ZrTaZn intermetallic in #74 / r2SCAN+SOC / volume of the unit cell (Z = 4): 223.6 Å³
Lu$_2$Pt intermetallic in #62 / r2SCAN / cell volume: 277.2 Å³ / number of formula units Z: 4